Calculated properties

DFT-PBEsol predicts that Ta2WMoSi8 [Cmm2] has a unit-cell volume (24 atoms) of 332.9 Å³.

HSE06+D3 gives orthorhombic BiCu<sub>3</sub>S<sub>3</sub> [P2<sub>1</sub>2<sub>1</sub>2<sub>1</sub>, no. 19] a unit-cell volume of 495.9 Å³ and a number of atoms in the cell of 28.

DFT-r2SCAN gives tetragonal Pt<sub>3</sub>CuNiAl<sub>3</sub> [I4mm, no. 107] a unit cell volume (Z = 4) of 447.6 Å³ and a volume per atom of 13.99 Å³.

r²SCAN+U gives tetragonal SrNiSi<sub>2</sub>O<sub>6</sub> [I4/m, no. 87] a cell volume V (Z = 4) of 520.8 Å³.

DFT-r2SCAN predicts that tetragonal HfTaGa [P4/nmm, no. 129] has a cell volume of 111.2 Å³ and a number of formula units Z of 2.

DFT-r2SCAN gives Mg2Zr3NiIr2Al [Amm2] a unit cell volume of 318.4 Å³, a number of atoms in the cell of 18 and a volume per atom of 17.69 Å³.

PET-OMat-S (machine-learned potential) gives ZrWSi [Pnma] a conventional cell volume (Z = 4) of 204.1 Å³.

DFT-PBEsol gives Zn2CdHgS4 [P-42m] a cell volume V of 178.0 Å³ and a number of formula units Z of 1.

DFT-r2SCAN predicts that In2GaBSb4 [Pmm2] has a volume of the unit cell of 230.9 Å³ and a number of formula units Z of 1.

r²SCAN+D3(BJ) predicts that tetragonal ordered Cs<sub>0.5</sub>K<sub>0.5</sub>F [P4/mmm, no. 123] has a unit cell volume (4 atoms) of 93.41 Å³.

TPSS predicts that trigonal CdSn<sub>2</sub>Se<sub>3</sub> [P-3m1, no. 164] has a cell volume V (Z = 1) of 156.8 Å³.

r²SCAN+D4 gives monoclinic As<sub>2</sub>SeS<sub>2</sub> [P2<sub>1</sub>/c, no. 14] a cell volume of 489.6 Å³ and a number of formula units Z of 4.